Task: estimate the r²SCAN with HSE06 band edges result for C at the O position in alpha-beryllium monoxide.
Answer: number of unpaired electrons per defect of charge -2 0.00

Task: estimate the r²SCAN with HSE06 band edges result for a Zn vacancy in orthorhombic ordered Mg$_{0.25}$Zn$_{0.75}$O in Pmn2$_1$, orthorhombic (2a site at (0, 0.83, 0.5)).
Answer: number of unpaired electrons per defect of charge -1 1 and number of unpaired electrons per defect of charge -2 0.00